DFT results

Boltzmann equation in r2SCAN run on NaTaO₂ (P6₃/mmc, no. 194), temperature: 300 finished: mean lattice thermal conductivity at 300 K by the Boltzmann equation in r2SCAN = 46.42 W/(m K), lattice thermal conductivity in r2SCAN at 300 K in the worst direction = 7.14 W/(m K), ratio of the lattice thermal conductivity in r2SCAN at 300 K in the best direction to that in the worst = 9.3, mean width of the phonons, as a share of their frequency, in r2SCAN at 300 K = 0.9 %, share of the lattice thermal conductivity that is tunnelling between modes at 300 K by the Boltzmann equation in r2SCAN = 0.20 %
Boltzmann equation in r2SCAN+rVV10 run on YRhTe (F4̄3m, no. 216), temperature: 300 finished: mean lattice thermal conductivity at 300 K by the Boltzmann equation in r2SCAN = 7.91 W/(m K), lattice thermal conductivity in its worst direction at 300 K by the Boltzmann equation in r2SCAN = 7.91 W/(m K), ratio of the best direction's lattice thermal conductivity to the worst's at 300 K by the Boltzmann equation in r2SCAN = 1.00, mean width of the phonons, as a share of their frequency, at 300 K by the Boltzmann equation in r2SCAN = 0.68 %, share of the lattice thermal conductivity that is tunnelling between modes at 300 K by the Boltzmann equation in r2SCAN = 0.70 %